| compound | symmetry | functional | result |
|---|---|---|---|
| LaSn6Y | P4/mmm, no. 123 | DFT-r2SCAN | formation energy relative to the convex hull 38 meV/atom; E_coh per atom 3.93 eV per atom; D(EF) 0.62 per eV per atom; unrenormalized Sommerfeld coefficient γ0 11.76 mJ/(mol K²); theoretical density 7.29 g/cm3; formation energy with SOC -0.482 eV per atom |
| La2O5Pd | I4/m, no. 87 | DFT-r2SCAN | formation energy relative to the convex hull 87 meV/atom; E_coh per atom 5.73 eV per atom; D(EF) 0.34 per eV per atom; unrenormalized Sommerfeld coefficient γ0 6.40 mJ/(mol K²); theoretical density 6.39 g/cm3 |